DFT results

Q: What does DFT (PBEsol) give for Ba₂InO₄ (I4/mmm)?
A: The unit cell volume (Z = 2) is 232.0 Å³.

Task: estimate the SevenNet-l3i5 (machine-learned potential) result for Mo₄C₃Si (Pmm2).
Answer: unit-cell volume (8 atoms) 91.97 Å³

Task: estimate the r2SCAN-L result for Cs₂Ag₂Cd₂Te₃Se (C2).
Answer: cell volume 665.1 Å³, number of formula units Z 2 and volume per atom 33.26 Å³

Q: What does r2SCAN+rVV10 give for half-Heusler TaFeSb (F-43m)?
A: The cell volume V (12 atoms) is 206.0 Å³ and the volume per atom is 17.17 Å³.

Q: What does DFT (r2SCAN) give for SnGe₈Si₃ (Pmm2)?
A: The unit cell volume (12 atoms) is 275.6 Å³.

Task: estimate the DFT (PBE) result for ordered SnS₀.₅Se₀.₅ (R-3m).
Answer: unit cell volume (hexagonal axes, 12 atoms) 319.7 Å³

Task: estimate the DFT (PBE) result for Os2ZrSi (Fm-3m).
Answer: unit cell volume (16 atoms) 244.6 Å³ and volume per atom 15.29 Å³

Task: estimate the DFT (PBE) result for La₂NiZnSb₄ (P-4m2).
Answer: cell volume V 205.4 Å³ and number of atoms in the cell 8

Q: What does hybrid DFT (HSE06) give for Ag₂MnPbTe₄ (I-42m)?
A: The cell volume is 545.9 Å³ and the number of atoms in the cell is 16.

Task: estimate the PET-OMat-S (machine-learned potential) result for CaRhGeN (P4/nmm).
Answer: cell volume 135.6 Å³ and number of atoms in the cell 8

Task: estimate the DFT (r2SCAN) result for CsBrF₂ (P6₃/mmc).
Answer: unit cell volume (8 atoms) 248.3 Å³ and volume per atom 31.03 Å³

Task: estimate the WC result for Cs₂TlH₃F₆ (C2/m).
Answer: cell volume V (Z = 2) 511.5 Å³ and volume per atom 21.31 Å³